DFT results

BaMn2SbBi (space group P3m1) | MACE-MPA-0 (machine-learned potential) | unit cell volume: 154.4 Å³ | number of atoms in the cell: 5 | volume per atom: 30.87 Å³
Mg2ScY (space group Fm-3m) | r2SCAN | volume of the conventional unit cell: 407.2 Å³ | number of formula units Z: 4